DFT results

Zr4GeP (112) surface (space group P4/mcc, tetragonal), Zr termination above Zr2GeP
functional: r²SCAN
surface energy σ: 1.90 J/m^2

YGeSi (010) surface (space group Cmcm, orthorhombic)
functional: r²SCAN
surface energy σ: 1.14 J/m^2

Sn2SbTe3 (10-11) surface (space group P-3m1, trigonal)
functional: r²SCAN
remark: perhaps lowered by a distortion
surface energy σ: 0.28 J/m^2

MnNi2 (110) surface (space group I4/mmm, tetragonal)
functional: r²SCAN
surface energy σ: 2.13 J/m^2

Fe7Zn (101) surface (space group I4/mmm, tetragonal), a half layer of Zn termination above Fe
functional: r²SCAN
surface energy σ: 2.42 J/m^2

AgMg2InSe4 (010) surface (space group Pmn21, orthorhombic)
functional: r²SCAN
surface energy σ: 0.42 J/m^2

LaMgCu2 (space group P63/mmc), (10-12) surface
functional: r²SCAN
remark: perhaps lowered by a distortion
surface energy σ: 1.04 J/m^2

MgHgO2 (01-12) surface (space group R-3m, rhombohedral)
functional: r²SCAN
surface energy σ: 0.33 J/m^2

SrV2O6 (011) surface (space group Pnma, orthorhombic)
functional: r²SCAN
surface energy σ: 0.63 J/m^2

Ca2ZrTiGe2O10 (100) surface (space group P-1, triclinic)
functional: r²SCAN
remark: perhaps lowered by a distortion
surface energy σ: 0.99 J/m^2

K2AgAu (100) surface (space group Amm2, orthorhombic)
functional: r²SCAN
surface energy σ: 0.29 J/m^2

Ga4P3Sb (100) surface (space group I-42m, tetragonal), 5.6-Å-thick slab
functional: r²SCAN
remark: doubtful: it includes the strain energy of another functional's geometry
surface energy σ: 1.07 J/m^2